DFT results

Pb₂ZnO₃ [#164] by LDA -> softest optical mode frequency at q = 0 (negative if unstable) 19.89 cm⁻¹
LiMgVF₆ [#102] by r2SCAN+U -> m_e* (DOS) 30 m₀, conduction-band effective DOS at 300 K 4.1e+21 per cm³, energy difference from the first conduction band to the next with the same spin 0.00 eV, energy separation to the opposite-spin conduction band minimum 1.26 eV, hole effective mass m_h* 18 m₀, hole DOS effective mass 12 m₀
C₂₆H₂₂CuN₄O₁₀ [#2] by r2SCAN+rVV10 -> m_e* 31.00 m₀
non-crystalline Al₂₈.₆Zr₉.₅O₆₁.₉ by r2SCAN with HSE06's shift (remark: a learned potential made the glass) -> calculated Tauc-plot optical bandgap 5.567 eV, n at 633 nm 1.824